First-principles data

compound	space group	method	result
Ag2Ru5	No. 139	N12	unit cell volume 202.3 Å³; number of formula units Z 2
Fe2S3N	No. 6	r2SCAN	unit cell volume (Z = 1) 72.63 Å³; volume per atom 12.11 Å³
Hf4Pd4TlInSb2	No. 82	r2SCAN	unit cell volume (Z = 2) 506.8 Å³; volume per atom 21.12 Å³
Ir2NiCuAl4	No. 65	r2SCAN	unit cell volume 206.2 Å³; number of atoms in the cell 16; volume per atom 12.89 Å³
GaAl2As2Sb	No. 119	r2SCAN	unit cell volume (12 atoms) 299.6 Å³
MgSn2Te4	No. 166	r2SCAN+rVV10	unit cell volume (hexagonal axes) 639.0 Å³; number of atoms in the cell 21
LaCuIn	No. 189	r2SCAN+rVV10	unit cell volume (9 atoms) 208.2 Å³
Ti3InB4	No. 187	BEEF-vdW	unit cell volume 90.72 Å³; number of atoms in the cell 8